Compound, Symmetry, Method, Remark, Total spin moment [μB per formula unit]
TaW2Co, Fm-3m, HSE06, not the ground state, 1.91
MgTaCo2, Fm-3m, HSEsol, other calculations of this phase find no net moment, 1.17
SrZr7VO16, P1, r2SCAN0, the magnetic order is undecided, 3.0
Ag2WSe4, I-42m, vdW-DF-cx, -, 0.00
Cs2MnP2O7, Cm, r2SCAN+U, -, 0.00
Mg3Cd2O5, P2/m, r2SCAN, -, 0.00
Rb4TiO4, C2/c, r2SCAN, -, 0.00
KTl2InCl4, I4/mmm, r2SCAN+rVV10, -, 0.00
L12 PtNi3, -, PBEsol, -, 2.41
TaNbCo6Al4, Pmm2, PBE, another spin order may be lower, 3.93
UPtPb, P-62m, PBEsol, another spin order may be lower, 2.73
beta-Ti3Au, Pm-3n, revPBE, -, 0.00
orthorhombic ZnSnN2, Pna21, r2SCAN+rVV10, -, 0.00
Rb2CdGe4, Imm2, r2SCAN+rVV10, -, 0.00
TaNiGe, Pnma, r2SCAN, -, 0.00
Zn5TeSe4, R3m, r2SCAN+rVV10, -, 0.00